Computed values

Calculations on SrPt₂Zn₂ (space group I4/mmm) with r2SCAN yield a mean Bader charge (Sr) of 1.45 e, a mean Bader charge (Pt) of -1.13 e and a mean Bader charge (Zn) of 0.41 e.

Calculations on holes in Sn₃S₄ (space group C2/m) with HSE06+SOC yield a Seebeck coefficient at 600 K (doping 1e+18 per cm³) of 531 μV/K, a Seebeck coefficient at 600 K (doping 1e+19 per cm³) of 339 μV/K, a Seebeck coefficient at 600 K (doping 1e+20 per cm³) of 178 μV/K and a Seebeck coefficient at 600 K (doping 1e+21 per cm³) of 86 μV/K.

With HSE06, we obtain for Ag₅Sn (space group P6̄2m) a bulk modulus of 84 GPa.

Calculations on Na₂Zr(OH)₆ (space group P3̄) with HSE06 yield a calculated layer band gap of 5.82 eV.

With r2SCAN, we obtain for SrCu₂GeS₄ (space group P3₂21) a formation energy of -0.94 eV per atom.

With r2SCAN+rVV10, we obtain for the (001) surface of Sb2AsSe (space group Cm) (ending in Se over Sb) a work function of 4.43 eV.

With WC, we obtain for CuScF4 (space group P-43m) (at 4 GPa) a calculated smallest direct gap of 1.479 eV.

Calculations on MnPt₅Sn (space group P4/mmm) with r2SCAN yield an electrons per atom (filled shells, Sn 5p) of 2.6 and a band centre from the Fermi level (filled shells, Sn 5p) of -3.89 eV.